Computed values

Sc3GaO6 [R-3, rhombohedral] was studied in ensemble Monte Carlo (on r²SCAN's valleys corrected by HSE06) (remark: with couplings borrowed from higher states), where its electron mobility parallel to the electric field (Monte Carlo) equals 8 cm2/V·s, its average electron energy at 300 kV/cm equals 0.050 eV, its electron v_avg from x = 0 to 50 nm under an applied field of 300 kV/cm equals 0.163 10⁷ cm/s and its electron drift velocity at 300 kV/cm equals 0.16 10⁷ cm/s.